Compound & Space group & System & Functional & Remark & Result \\
\hline
Pt₇Rh₅ & C2/m, #12 & - & r2SCAN meta-GGA & - & Pt-projected spin moment magnitude from a calculation with spin-orbit coupling 0.23 μ_B; spin contribution to the total magnetic moment with SOC 4.37 μB per formula unit \\
CsSe₂Te₄ & P1, #1 & - & r²SCAN+rVV10 & - & volume per atom 37.5 Å3/atom \\
As₂PPt₄Sr₂ & I-4m2, #119 & - & r2SCAN meta-GGA & - & plasma frequency ωp 2.67 eV; Fermi velocity vF (rms) 2.72 ×10⁵ m/s; ρ·λ 23.1 ×10⁻¹⁶ Ω m²; lowest free-carrier plasma energy 1.58 eV; maximum Drude plasma frequency 3.08 eV; ρ × λ (best axis) 17.4 ×10⁻¹⁶ Ω m² \\
C3BrN & P21/m & - & PBEsol+D3 & - & lowest optical phonon frequency at Γ (imaginary shown as negative) 47.51 cm-1 \\
S₆Sn₅Te₄ & P3m1, #156 & biaxially strained by +1.6% in the (0001) plane, cell otherwise fixed & HSE06+D3(BJ) & - & mean density of states in a window of roughly ±0.4 eV centred on EF 0.126 states/eV per atom \\
BaPd₃Sb & Imma, #74 & - & r2SCAN meta-GGA & - & mean Ba Bader volume 27.5 Å3; mean Pd Bader volume 22.5 Å3; mean Sb Bader volume 25.3 Å3 \\
Co5Sn7 & I4mm & - & r2SCAN meta-GGA & - & mean Co Bader volume 13.6 Å3; mean Sn Bader volume 20.6 Å3 \\
amorphous Ta0.8Si0.2O1.46N0.63 on Si & - & - & dielectric-dependent PBE0 & a learned potential made the glass; this method failed its lab check & calculated insulator band gap 4.129 eV \\
Al₃I₃Li₄Sb₂Te₂ & I-4m2, #119 & - & DD-RSH-CAM with spin-orbit coupling & - & calculated band-gap energy 2.43 eV \\
BaCl₂·H₂O & Pnma, #62 & Cl vacancy, 4c position, (x, y, z) = (0.4, 0.25, 0.38) & r²SCAN with HSE06 band edges & - & trap level Et − Ev (+/0) 5.19 eV; trap depth Ec − Et (+/0) 1.42 eV; trap level Et − Ev (0/−) 5.94 eV; trap depth Ec − Et (0/−) 0.68 eV \\
Bi₂GeSe₄ & R-3m, #166 & - & r²SCAN+rVV10 & - & layer exfoliation energy 18.5 meV Å⁻²; exfoliation energy E_exf 38 meV atom⁻¹; monolayer ionization potential 5.87 eV \\
Bi₂Se₄Sr & R-3m, #166 & - & phonons at Γ and the response to a field (r²SCAN+rVV10) & - & total (electronic + ionic) dielectric constant passed to AMSET 33.9; effective energy of the polar optical phonons 19 meV \\
AlMg₁₄Zr & Amm2, #38 & - & DFT-LDA & - & mean density of states in a window of roughly ±0.4 eV centred on EF 0.497 states/eV per atom \\
AcBr₂I & Cmcm, #63 & - & HISS & - & calculated band-gap energy 4.13 eV \\
AgI₅Na₄ & Immm, #71 & - & GW (G0W0@r²SCAN) & - & calculated band-gap energy 4.16 eV \\
hexagonal MoS₂(0001)/MgO₂H₂(0001) & - & - & r²SCAN+rVV10 & - & ideal work of separation 0.32 J/m^2; minimum interfacial distance 2.79 Å; interface dipole 0.40 eV \\
Al₃Au₂In & P-4m2, #115 & - & r2SCAN meta-GGA & - & ρλ product along [001] 11.47 10⁻¹⁶ Ω m² \\
CoP₄Sr₅ & P-1, #2 & - & r2SCAN meta-GGA & - & density 3.45 g/cc; decomposition energy ΔEd (compound minus competing phases) 65 meV atom⁻¹; E_coh 3.82 eV/atom; total density of states (TDOS) at EF 0.12 per eV per atom \\
amorphous Nb₀.₇Zr₀.₃O₂.₃₅/GaN gate stack & - & - & r²SCAN with hybrid band edges & a learned potential made the glass; this method failed a lab check: barrier for electrons & electron tunneling barrier 0.908 eV \\
BaAg2SiSe2S2 & C2 & - & HSE06 + SOC & - & thermopower S (undoped, best-conducting direction, 900 K) -233 μV/K; thermoelectric power of the undoped crystal along its second-best conducting axis at 900 K -166 μV/K; Seebeck coefficient α without doping (third most conductive axis, T = 900 K) -185 μV/K \\
As₂Ga₃InSb₂ & R3m, #160 & -1.5% equibiaxial strain in (11-20) & HSE06 hybrid DFT & - & energy relative to the unstrained structure 5.152 meV atom⁻¹; average in-plane normal stress (+ tensile, − compressive) -1.938 GPa \\
fergusonite neodymium orthoniobate & - & evaluated at temperature T = 300 K & r2SCAN meta-GGA & - & median phonon mean free path for heat conduction 12 nm; median speed of heat-carrying phonons 2.9 km s⁻¹; median relaxation time τ of the heat carriers 3.9 ps \\
Cl₆Cs₂InLi & R-3m, #166 & - & r²SCAN+rVV10 and r²SCAN & - & αe 4.79; polaronic binding energy of a conduction electron 136 meV; hole–LO-phonon Fröhlich coupling αh 6.67; average ħω_LO 26 meV \\
α-selenious anhydride & - & - & HSE06 hybrid DFT & - & calculated min. direct gap 5.43 eV; calculated Eg (with SOC) 5.04 eV \\